Computed values

With GGA-PBEsol, we obtain for Co2P2SeS [P21] a cell volume V of 160.6 Å³ and a number of formula units Z of 2.

With r²SCAN, we obtain for S50Ta27 [P1] a unit cell volume (77 atoms) of 1481 Å³.

Calculations on Lu2O6Te [P312] with HSE06 yield a unit cell volume of 118.4 Å³ and a number of formula units Z of 1.

With r²SCAN+D4, we obtain for Cd2SeCl2 [P3m1] a cell volume of 131.4 Å³ and a number of formula units Z of 1.

Calculations on KSScSe [R3m] with HSE06+D3 yield a unit cell volume (hexagonal axes, Z = 3) of 278.2 Å³.

Calculations on TlSCN [Pbcm] with r²SCAN yield a unit-cell volume of 347.5 Å³ and a number of formula units Z of 4.

With GGA-PBE, we obtain for Br2Cs3I [P-6m2] a cell volume V of 321.7 Å³ and a number of atoms in the cell of 6.

Calculations on ordered AlP0.25As0.75 [C2/m] with GFN1-xTB (tight binding) yield a cell volume (16 atoms) of 266.1 Å³.

Calculations on Bi2Hf24Zr11Ge11O96 [P1] with r²SCAN yield a unit cell volume of 1585 Å³ and a number of atoms in the cell of 144.

Calculations on BaCa2PSb [P4mm] with GGA-PBEsol yield a unit cell volume (Z = 1) of 183.9 Å³.

With MACE-MPA-0 (machine-learned potential), we obtain for Pd3Ta [Pmmn] a unit cell volume of 124.2 Å³, a number of atoms in the cell of 8 and a volume per atom of 15.52 Å³.

Calculations on Br2HgO2Sr2 [C2/m] with WC yield a unit-cell volume (14 atoms) of 319.3 Å³ and a volume per atom of 22.81 Å³.